Li (space group Im3̄m, No. 229), biaxially strained by -1.6% in the (001) plane; LDA; calculated band gap 0.00 eV; vs observed: unstrained Li (bcc, Im-3m): band gap = 0 eV (a metal, no gap)
MoS₄W, nanosheet, biaxial in-plane strain ε = +1.5%; GFN1-xTB (tight binding); calculated band gap 1.38 eV